DFT results

Ca₄Al₃CrSiBO₁₄ [P1]
functional: r2SCAN+U
mean Bader charge (Ca): 1.64 e
mean Bader charge (Al): 2.56 e
mean Bader charge (Cr): 1.97 e
mean Bader charge (Si): 3.31 e
mean Bader charge (B): 2.42 e
mean Bader charge (O): -1.57 e

KSnSb [P3m1], temperature: 300
functional: r2SCAN
lattice thermal conductivity along c at 300 K by the Boltzmann equation in r2SCAN: 1.53 W/(m K)

Ca₂BiBr [R3̄m]
functional: SOGGA11
volume: 37 Å³/atom

YMo₂Fe₁₀ [Immm]
functional: r2SCAN
mean Bader charge (Y): 1.67 e
mean Bader charge (Mo): 0.19 e
mean Bader charge (Fe): -0.20 e

LiTiO(PO₄) [Pnma]
functional: r2SCAN
mean phonon frequency (Li): 316 cm-1
mean phonon frequency (Ti): 341 cm-1
mean phonon frequency (P): 646 cm-1
mean phonon frequency (O): 500 cm-1

Mn2ZrO6 [C2/m]
functional: r2SCAN+U shifted to the HSE06 gap
refractive index at long wavelengths: 2.48
electronic permittivity: 6.14
refractive index at 589 nm: 2.68
birefringence at long wavelengths: 0.187
birefringence at 589 nm: 0.372
onset of direct absorption at 1 per μm: 2.58 eV

CdGaSbSe [R3m], F incorporated on the Se sublattice
functional: r2SCAN+rVV10 with HSE06 band edges
zero phonon line (electron capture at charge 0): 0.50 eV
mean phonon energy (electron capture at charge 0): 7 meV
classical barrier to nonradiative capture (electron capture at charge 0): 0.01 eV

Ge2H6O2S [Cmcm]
functional: r2SCAN+D3(BJ)
volume: 14 Å³/atom

AgPdO(PO4) [P-1], at 300 K
functional: r2SCAN
frequency below which heat is carried in 100 nm grains (50%): 78 cm-1
frequency below which heat is carried in 100 nm grains (90%): 380 cm-1

monoclinic ZrO2 [P21/c], Hf on Zr's site next to Sc on Zr's site
functional: PBE0
transition level above valence band (+2/0): 0.62 eV
transition level above valence band (0/-1): 0.96 eV

Ba₂Au₆Ge [P3̄m1]
functional: r2SCAN
plasma frequency: 4.25 eV
rms Fermi velocity: 7.46 ×10⁵ m/s
resistivity times mean free path: 21.7 ×10⁻¹⁶ Ω m²
lowest plasma frequency: 3.85 eV
highest plasma frequency: 4.43 eV
resistivity times mean free path along best axis: 20.6 ×10⁻¹⁶ Ω m²

BiThNSe₂ [P4/nmm]
functional: r2SCAN+rVV10
energy above hull: 13 meV/atom
cohesive energy: 5.14 eV/atom
density: 8.22 g/cm³
formation energy with spin-orbit coupling: -1.279 eV/atom